Calculated properties

## WMnAs2 (Pmn21, no. 31)
r2SCAN meta-GGA results
total spin moment: 3.09 μB/formula unit

## C14 Nb2Ni3Si
DFT (PBE) results
net magnetic moment: 1.04 μB per formula unit

## Cs2CuScBr6 (Fm-3m, no. 225)
r2SCAN meta-GGA results
net magnetic moment: 0.00 μB per formula unit

## 2H-barium nickel trioxide (P63/mmc, no. 194)
r2SCAN+U+rVV10 results
M_tot: 0.00 μB per formula unit

## Ca3C3S (P21)
r2SCAN meta-GGA results
net magnetic moment: 0.00 μB/formula unit

## PdPtMn2 (F-43m, no. 216)
rSCAN results
remark: not the ground state
total magnetic moment: 8.66 μB per formula unit

## La3MgH4 (P4/mmm, no. 123)
r2SCAN meta-GGA results
total spin moment per formula unit: 0.00 μB

## LiRuSn4 (I4/mcm, no. 140)
r2SCAN meta-GGA results
total spin moment per formula unit: 0.00 μB

## TlCr2F7 (Imma)
r2SCAN+U results
magnetic moment: 0.00 μB per formula unit

## Co3Ni (P4/mmm)
r2SCAN meta-GGA results
magnetic moment per formula unit: 6.25 μB

## C15 ZrZn2 (Fd-3m)
r2SCAN meta-GGA results
magnetic moment per formula unit: 1.14 μB

## B5AsN4 (P21/c, no. 14)
r2SCAN+rVV10 results
magnetic moment: 0.00 μB/formula unit

## UVMoO6 (Cm, no. 8)
mTASK results
remark: another spin order may be lower
net moment per formula unit: 5.00 μB

## YScAl2O3N2 (Cmcm, no. 63)
r2SCAN meta-GGA results
magnetic moment: 0.00 μB/formula unit

## antifluorite dipotassium hexachloropalladate
r2SCAN+rVV10 results
magnetic moment: 0.00 μB/formula unit

## RbTaCl6 (C2/c, no. 15)
rev-vdW-DF2 results
magnetic moment: 0.00 μB/formula unit

## Ti2VIr (Fm-3m, no. 225)
DFT (PBE) results
net moment: 1.73 μB/formula unit

## CoNi2Pd3 (R32, no. 155)
HSE06 hybrid DFT results
remark: another spin order may be lower
total magnetic moment: 5.34 μB/formula unit

## Na2SrSbH (P4/mmm, no. 123)
HSE06 hybrid DFT results
total spin moment per formula unit: 0.00 μB

## MnC2O6 (R-3)
HISS results
magnetic moment: 3.00 μB per formula unit

## NbNiCo2 (P4/mmm, no. 123)
DFT-LDA results
net moment per formula unit: 0.50 μB

## KV3Se3 (P21/m, no. 11)
r2SCAN meta-GGA results
remark: the magnetic order is undecided
magnetic moment: 0.00 μB/formula unit

## K3Ir2H9 (R-3c)
r2SCAN meta-GGA results
M_tot: 0.00 μB per formula unit

## Co5Ga6 (Immm, no. 71)
r2SCAN meta-GGA results
magnetic moment per formula unit: 0.00 μB

## MnFeSe2 (I-42d, no. 122)
r2SCAN meta-GGA results
magnetic moment: 1.0 μB/formula unit

## Ta3Fe3Co5Sn (Cm)
DFT (PBEsol) results
remark: another spin order may be lower
total magnetic moment: 6.7 μB per formula unit

## YMn3Pd12 (P4/mmm, no. 123)
r2SCAN meta-GGA results
net moment per formula unit: 0.00 μB

## Pt3AuO6 (Cmmm, no. 65)
r2SCAN meta-GGA results
magnetic moment: 0.83 μB/formula unit

## Ba2VN3 (Cmce)
r2SCAN+rVV10 results
magnetic moment per formula unit: 0.00 μB

## Fe2CoNi9 (Cmmm, no. 65)
DFT-LDA results
remark: another spin order may be lower
M_tot: 12.76 μB per formula unit

## Y3Fe2Ga3O12 (Ia-3d, no. 230)
r2SCAN+U results
total magnetic moment: 0.00 μB/formula unit

## RhI2Cl (Cmc21, no. 36)
r2SCAN+rVV10 results
magnetic moment per formula unit: 0.00 μB